DFT results

compound; space group; theory; estimated energy of Ce³⁺'s 5d-4f emission [eV]
Rb5Ca2Y2TaO10; C2/m; an estimate of Ce³⁺'s light (r2SCAN+U ΔSCF and a learned potential's force constants, scaled to measurement); 1.92